DFT results

* GaAs:Zn (30% AlAs, [Zn] = 10^18.5 cm⁻³, growth temperature 400 °C, anion share 0.67): VASP (PBEsol with hybrid band edges) decimal logarithm of the hole number density per cubic centimetre 18.27, acceptor level above the valence band maximum 0.0440 eV, chemical potential excess over saturation -0.0123 eV
* C2 Lu1 Nb1 in R-3m, no. 166: a learned potential, quasi-harmonic to first order, on a structure that the potential relaxed and DFT didn't αL (directional avg., 300 K, ML potential) 7.6 ppm/°C, mean αL (ML potential, 300–1000 K) 8.7 ppm/°C, average Grüneisen parameter at 300 K from a machine-learning potential 2.01, MLIP-predicted isochoric thermal pressure coefficient at 300 K 5.10 MPa/K, linear thermal expansion coefficient along the a axis at 300 K from a machine-learning potential 7.9 ppm/°C, linear thermal expansion coefficient along the b axis at 300 K from a machine-learned potential 7.9 ppm/°C
* Ni1 Y1 in Pm-3m, no. 221: DFT-PBE D_calc 6.30 g/cm3, E_coh per atom 4.85 eV atom⁻¹, N(EF) 0.70 per eV per atom
* S10 Ta3 V1 in P4mm, no. 99, at p = 2 GPa: DFT-PBE (remark: doubtful) maximum atom-resolved spin moment 0.547 Bohr magnetons
* P1 Rh1 Si1 Th2 in P63/mmc, no. 194: DFT (r2SCAN) ΔHf -1.30 eV atom⁻¹
* As1 Li1 Ni1 in R-3m, no. 166: DFT (r2SCAN) hyperbolic bandwidth 0.16 eV, C* value in CIELAB colour space 8, perceptual lightness L* 79, a* (redness/greenness) -3, b* 8, minimum ħω_p over polarizations 2.92 eV
* Cr2 Fe1 Se4 in C2/m, no. 12: DFT (r2SCAN) (remark: the magnetic order is undecided) total magnetic moment per atom 0.00 μB per atom
* MAX-phase Ti2AlN: DFT (r2SCAN) ρph(300 K) in the ab plane 16.13 μΩ cm, 300 K lattice-scattering resistivity along c 24.27 μΩ cm, electron-phonon coupling constant λ 0.282, mean free path of electrons at 300 K 8.207 nm [experimental value: resistivity = 34.3 μΩ cm (211 MAX phase, 300 K, sample b, residual resistivity ratio 2.8), resistivity = 25 μΩ cm (300 K, residual resistivity ratio 8.6)]
* zinc-blende CdTe in F-43m, -1.5% biaxial strain in the (110) plane, other dimensions held: AM05+SOC me* 0.05 m_0 [experimental value: unstrained CdTe (F-43m): electron mass = 0.11 m_e (density-of-states)]
* MoReO6 in P4/mmm: DFT (r2SCAN) ΔHf -1.88 eV atom⁻¹
* Sb2 Sr1 Zn2 in P-3m1, no. 164: PW91 (remark: doubtful) near-Fermi-level density of states (DOS, window half-width ≈ 0.2 eV) 0.038 states/eV per atom
* CuI:S (10% CuBr, [S] = 10^15 cm⁻³, growth temperature 180 °C, anion share 0.72): HSE (33% exact exchange) defect energies in mass action (remark: an upper limit) log10(compensating charge concentration [cm^-3]) 12